DFT results

Ti6InGa2 [P42/mnm] | DFT-r2SCAN | resistivity–mean free path product along the worst axis: 73.1 ×10⁻¹⁶ Ω m²